First-principles data

LiSb3O4I2 (Amm2)
functional: a fit to the RPA's screening (on r2SCAN's bands)
range-separation parameter μ: 1.26 Å⁻¹

LaTmSc2O6 (Pmc21)
functional: a fit to the RPA's screening (on r2SCAN's bands)
range-separation parameter μ: 1.45 Å⁻¹

CdZn2Te3 (Cc)
functional: a fit to the RPA's screening (on r2SCAN's bands)
range-separation parameter μ: 1.16 Å⁻¹

BeSiO3 (C222)
functional: a fit to the RPA's screening (on r2SCAN's bands)
range-separation parameter μ: 1.50 Å⁻¹

CaGe(BO3)2 (R-3)
functional: a fit to the RPA's screening (on r2SCAN's bands)
range-separation parameter μ: 1.49 Å⁻¹

BaIn2P2 (P21/m)
functional: a fit to the RPA's screening (on r2SCAN's bands)
range-separation parameter μ: 1.19 Å⁻¹

LaCO (C2/m)
functional: a fit to the RPA's screening (on r2SCAN's bands)
range-separation parameter μ: 1.37 Å⁻¹